First-principles data

- RbZn₂F₆ (space group P3̄1m): r²SCAN Fermi-level DOS projected onto Zn 3d orbitals (per eV per Zn atom) 0.59, Fermi-level DOS projected onto F 2p orbitals (per eV per F atom) 0.46
- Sr₂Rh₅Ge₄ (space group Fmmm): r²SCAN density of states at the Fermi energy 0.50 per eV per atom
- orthorhombic platinum digermanide (110) on top of tetragonal tin(101): r2SCAN+rVV10 work of separation W_sep 1.29 J/m2, smallest cross-interface atomic separation 2.72 Å, ΔΦ (film relative to the substrate) 0.23 eV
- Fe₅Si₃ (space group Cmmm), double counting: fixed, bands: pbesol, kelvin: 600: PBEsol+DMFT at 600 K with a fixed double counting, paramagnetic computed paramagnetic-phase band gap from dynamical mean-field theory 0.0 eV, largest dynamically screened local magnetic moment along a single axis in the paramagnetic phase (DMFT) 2.29 μB, largest DMFT instantaneous local moment m_inst along the spin quantisation axis 2.56 μB [measured: Fe5Si3 (P63/mcm): band gap = 0 eV (metallic, no gap)]
- In₄P₂AsSb (space group P3m1): r²SCAN lattice parameter a 4.315 Å, lattice parameter c 14.23 Å, ρ 5.195 g/cm3, average nearest-neighbor distance 2.615 Å, shortest Sb–neighbor distance in the first coordination shell 2.744 Å, distance from Sb to its farthest first-shell neighbor 2.833 Å
- KBeCrTe₃ (space group Cmcm): r2SCAN+rVV10 Cr magnetic moment 3.24 μB
- TaPt (space group Amm2): PBEsol heat of formation -0.52 eV per atom
- cubic boron arsenide (111)B on top of trigonal barium zincate (101̄0): r2SCAN+rVV10 smallest cross-interface atomic separation 1.23 Å, dipole potential step across the interface 3.35 eV
- AgCuAl2Se4 (space group I-42m), Si on Al's site: r2SCAN with HSE06 band edges zero-phonon line for hole capture in charge state 0 1.50 eV, relaxation energy for hole capture in charge state 0 0.38 eV, average phonon energy ⟨ħω⟩ for hole trapping at a defect of charge 0 24 meV, Huang–Rhys factor (lower bound) for hole capture in the 0 charge state 15.9, classical activation energy for non-radiative capture of a hole by the defect with charge 0 0.83 eV, PL band maximum ħω_max for radiative capture of a VBM hole in charge state 0 1.12 eV
- (111)-oriented SmRh₃C surface (space group Pm3̄m), outermost layer C, subsurface SmRh₃: r²SCAN vacuum work function 4.13 eV
- (001)-oriented MnCo₅Ga₂ surface (space group I4/mmm): r²SCAN vacuum work function 4.53 eV
- V6IrSn (space group Pm-3): r²SCAN interband part of Im ε(ω) at a photon energy of 0.5 eV 116, interband part of Im ε(ω) at a photon energy of 0.75 eV 53, interband part of Im ε(ω) at a photon energy of 1 eV 52, interband part of Im ε(ω) at a photon energy of 1.25 eV 57, interband part of Im ε(ω) at a photon energy of 1.5 eV 45, interband part of Im ε(ω) at a photon energy of 2 eV 34
- LaZn₂ (space group Imma): r²SCAN average Bader volume per La atom 24.3 Å³, average Bader volume per Zn atom 21.0 Å³
- CsOH·3H2O (space group P21/c), (10-1) surface, ending in H over CsH: r2SCAN+rVV10 outward relaxation of surface H atoms relative to the slab center -0.98 Å
- BaZnAl3 (space group I4mm): r²SCAN product of resistivity and electron mean free path along the least favourable axis 26.0 ×10⁻¹⁶ Ω m²
- rock-salt RbBr: phonons at Γ and the response to a field (r2SCAN) total (electronic + ionic) dielectric constant passed to AMSET 4.8, effective polar optical phonon energy ħω_po 15 meV
- YSc₂RhAl₃Si₂ (space group Amm2): r²SCAN bulk modulus B_0 113 GPa
- La₄BiPTe₂ (space group P2/m): r2SCAN+rVV10 number of electrons in occupied 5d states per La atom 2.1, number of electrons in occupied 4f states per La atom 0.2, normalized first moment of the occupied La 4f projected density of states about E_F -2.07 eV, number of electrons in occupied 6s states per Bi atom 1.5, normalized first moment of the occupied Bi 6s projected density of states about E_F -10.82 eV, number of electrons in occupied 6p states per Bi atom 3.6
- Na₄HgPu₃S₈ (space group R3̄m): HSE06 computed band gap E_g 0.00 eV
- HfZrCS (space group P6₃mc): r²SCAN cell volume per atom 15.2 Å³ per atom
- CsCu₄Se₃ (space group P4/mmm): r²SCAN interband part of Im ε(ω) at a photon energy of 0.5 eV 4.9, interband part of Im ε(ω) at a photon energy of 0.75 eV 2.3, interband part of Im ε(ω) at a photon energy of 1 eV 2.7, interband part of Im ε(ω) at a photon energy of 1.25 eV 1.6, interband part of Im ε(ω) at a photon energy of 1.5 eV 2.7, interband part of Im ε(ω) at a photon energy of 2 eV 1.4
- GaAlN2 (space group Pmn21), wavelength: 248, thickness: 2000, diameter: 50, bias: 3, gap: HSE06, bands: semilocal: AMSET (on r2SCAN's bands) μ_e in the photodiode 1116.2 cm2/V·s
- Mo₃VS₂Se₆ (space group Pm), +2.4% biaxial strain in the (001) plane: r2SCAN+D3(BJ) lattice parameter a 5.806 Å, b 3.347 Å, lattice parameter c 12.55 Å, ρ 5.970 g/cm3, average nearest-neighbor distance 2.483 Å, shortest V–neighbor distance in the first coordination shell 2.478 Å
- ZrCu2P2 (space group Cmcm): r²SCAN Fermi-level DOS projected onto Zr 4d orbitals (per eV per Zr atom) 0.42, Fermi-level DOS projected onto Cu 3d orbitals (per eV per Cu atom) 0.084, Fermi-level DOS projected onto P 3p orbitals (per eV per P atom) 0.17